Computed values

With r2SCAN, we obtain for tetragonal MnRhPd2 (space group P4/mmm) a conventional cell volume of 57.88 Å³, a number of formula units Z of 1 and a volume per atom of 14.47 Å³.
Calculations on cubic AgCuPtSn (space group F-43m) with LDA yield a conventional cell volume (16 atoms) of 249.8 Å³ and a volume per atom of 15.62 Å³.
Calculations on L12 HfIr3 with MS-B86bl yield a conventional cell volume of 60.15 Å³, a number of formula units Z of 1 and a volume per atom of 15.04 Å³.
With r²SCAN+U, we obtain for orthorhombic SrV2O5 (space group Pmmn) a conventional cell volume (Z = 2) of 213.4 Å³.
With SCAN, we obtain for hexagonal TaNb2N3 (space group P63/mmc) a conventional cell volume (12 atoms) of 128.8 Å³.
With r2SCAN, we obtain for MnCrO4 (space group I41md) a conventional cell volume of 223.4 Å³, a number of formula units Z of 4 and a volume per atom of 9.310 Å³.
Calculations on rhombohedral Zr3TiC4 (space group R-3m) with r2SCAN yield a conventional cell volume (hexagonal axes) of 296.6 Å³ and a number of formula units Z of 3.
With r2SCAN, we obtain for monoclinic Ba3SrPb2S8 (space group C2) a conventional cell volume (28 atoms) of 849.4 Å³.